Simulation summary

| Compound | Symmetry | Functional | Remark | Result |
|---|---|---|---|---|
| rubidium oxide RbO | Fm-3m | WC | - | cell volume V (8 atoms) 175.0 Å³; volume per atom 21.87 Å³ |
| titanium molybdenum nitride Ti7MoN8 | P6_3/mmc | r2SCAN | - | cell volume V 305.3 Å³; number of formula units Z 2 |
| Ge4SnSe3Te2 | R3m | r2SCAN | - | cell volume V (hexagonal axes) 788.0 Å³; number of formula units Z 3 |
| Zr2Ag2InSn3 intermetallic | Fmmm | r²SCAN+rVV10 | - | cell volume V 669.0 Å³; number of atoms in the cell 32 |
| BC3Ca2N3 | P1 | r2SCAN | - | cell volume V (Z = 1) 140.7 Å³; volume per atom 15.63 Å³ |
| HfZrTi8Mn2 intermetallic | P-1 | HSE06 | - | cell volume V 200.4 Å³; number of atoms in the cell 12; volume per atom 16.70 Å³ |
| Tb2V5Co6Ni6 intermetallic | R-3m | PBE | - | cell volume V (hexagonal axes, 57 atoms) 749.6 Å³; volume per atom 13.15 Å³ |
| In2Al2PAs3 | P3m1 | GAM | - | cell volume V 209.7 Å³; number of atoms in the cell 8 |
| La2RuCu3 intermetallic | R-3m | r2SCAN | - | cell volume V (hexagonal axes, Z = 3) 324.2 Å³; volume per atom 18.01 Å³ |
| Mn7O8(AsO4) | F-43m | r²SCAN+U | - | cell volume V 883.2 Å³; number of formula units Z 4; volume per atom 11.04 Å³ |
| TaCu2Al intermetallic | P4/mmm | PBEsol | - | cell volume V 54.55 Å³; number of atoms in the cell 4; volume per atom 13.64 Å³ |
| HfTiCu2Ge2 | I4mm | PBE | - | cell volume V (12 atoms) 188.7 Å³; volume per atom 15.72 Å³ |
| D022 Pd3Ta | - | PBEsol | - | cell volume V 119.4 Å³; number of formula units Z 2 |
| sodium titanium oxide Na4Ti5O12 | C2/m | r2SCAN | - | cell volume V (Z = 2) 488.5 Å³ |
| Ga2Al3Sb5 | R3m | PBE | - | cell volume V (hexagonal axes) 904.8 Å³; number of atoms in the cell 30; volume per atom 30.16 Å³ |
| potassium nitride KN3 | R-3m | PBEsol+D3(BJ) | - | cell volume V (hexagonal axes, 12 atoms) 230.0 Å³; volume per atom 19.17 Å³ |
| NiAs-type IrSn | P6_3/mmc | r²SCAN+SOC | - | cell volume V (Z = 2) 77.84 Å³ |
| Mg2CuAuSn2 intermetallic | P-4m2 | PET-MAD-S 1.6 (machine-learned potential) | - | cell volume V (Z = 1) 126.0 Å³ |
| tungsten chloride WCl6 | P-31m | rev-vdW-DF2 | - | cell volume V 175.7 Å³; number of atoms in the cell 7; volume per atom 25.10 Å³ |
| Cl4NRe | I4 | r²SCAN+rVV10 | - | cell volume V 270.2 Å³; number of atoms in the cell 12 |
| indium titanium bromide In2TiBr6 | P4/mnc | r²SCAN+rVV10 | - | cell volume V 528.3 Å³; number of atoms in the cell 18; volume per atom 29.35 Å³ |
| AsBa8Cl4P3 | R-3m | r²SCAN+rVV10 | - | cell volume V (hexagonal axes) 1683 Å³; number of formula units Z 3 |
| Al3BSb4 | P-43m | SevenNet-0 (machine-learned potential) | - | cell volume V 213.6 Å³; number of atoms in the cell 8 |
| Ir2Co4AlGa5 intermetallic | I4/mmm | HSE12s | doubtful | cell volume V 326.2 Å³; number of formula units Z 2; volume per atom 13.59 Å³ |
| potassium nickel indium fluoride KNiInF6 | P-31c | r²SCAN+U | - | cell volume V (Z = 2) 292.5 Å³; volume per atom 16.25 Å³ |
| vacancy-ordered double perovskite Rb2PtCl6 | Fm-3m | PBE | - | cell volume V (Z = 4) 1074 Å³; volume per atom 29.82 Å³ |
| CdGeO6Te | P312 | SCAN | - | cell volume V (9 atoms) 107.7 Å³ |
| BaFeF4 | Cmc21 | RPBE | - | cell volume V 405.8 Å³; number of atoms in the cell 24 |
| B6N5P | P31m | PBEsol | - | cell volume V (12 atoms) 81.31 Å³ |
| C6GeSi5 | P3m1 | SevenNet-l3i5+D3(BJ) (machine-learned potential) | - | cell volume V 126.8 Å³; number of atoms in the cell 12; volume per atom 10.57 Å³ |
| cubic BaFeO3 | Pm-3m | PBEsol | - | cell volume V (5 atoms) 58.78 Å³ |
| barium nitride BaN2 | I4/mmm | r²SCAN+rVV10 | - | cell volume V 110.0 Å³; number of atoms in the cell 6 |